DFT results

r2SCAN predicts that BaSr<sub>2</sub>O<sub>3</sub> (P-3m1) has a root-mean-square displacement of Ba along one axis at 0 K of 0.037 angstrom, a root-mean-square displacement of Sr along one axis at 0 K of 0.040 angstrom and a root-mean-square displacement of O along one axis at 0 K of 0.065 angstrom.
r2SCAN predicts that In2(CN2)3 (R-3c) has a root-mean-square displacement of In along one axis at 0 K of 0.036 angstrom, a root-mean-square displacement of C along one axis at 0 K of 0.058 angstrom and a root-mean-square displacement of N along one axis at 0 K of 0.064 angstrom.
r2SCAN gives Mg<sub>2</sub>CdS<sub>3</sub> (Fdd2) a root-mean-square displacement of Mg along one axis at 0 K of 0.060 angstrom, a root-mean-square displacement of Cd along one axis at 0 K of 0.046 angstrom and a root-mean-square displacement of S along one axis at 0 K of 0.054 angstrom.
r2SCAN+U gives LiMnFeO<sub>4</sub> (Imma) a root-mean-square displacement of Li along one axis at 0 K of 0.081 angstrom, a root-mean-square displacement of Mn along one axis at 0 K of 0.035 angstrom, a root-mean-square displacement of Fe along one axis at 0 K of 0.040 angstrom and a root-mean-square displacement of O along one axis at 0 K of 0.051 angstrom.
r2SCAN predicts that A15 Nb<sub>3</sub>Pt (Pm-3n) has a root-mean-square displacement of Nb along one axis at 0 K of 0.037 angstrom and a root-mean-square displacement of Pt along one axis at 0 K of 0.033 angstrom.
r2SCAN gives La<sub>2</sub>ZnPtO<sub>6</sub> (R-3) a root-mean-square displacement of La along one axis at 0 K of 0.035 angstrom, a root-mean-square displacement of Zn along one axis at 0 K of 0.039 angstrom, a root-mean-square displacement of Pt along one axis at 0 K of 0.025 angstrom and a root-mean-square displacement of O along one axis at 0 K of 0.062 angstrom.
r2SCAN gives spinel CdIn<sub>2</sub>O<sub>4</sub> (Fd-3m) a root-mean-square displacement of Cd along one axis at 0 K of 0.038 angstrom, a root-mean-square displacement of In along one axis at 0 K of 0.033 angstrom and a root-mean-square displacement of O along one axis at 0 K of 0.054 angstrom.
r2SCAN+rVV10 predicts that MgCdGe<sub>2</sub>As<sub>4</sub> (I-4) has a root-mean-square displacement of Mg along one axis at 0 K of 0.061 angstrom, a root-mean-square displacement of Cd along one axis at 0 K of 0.046 angstrom, a root-mean-square displacement of Ge along one axis at 0 K of 0.042 angstrom and a root-mean-square displacement of As along one axis at 0 K of 0.043 angstrom.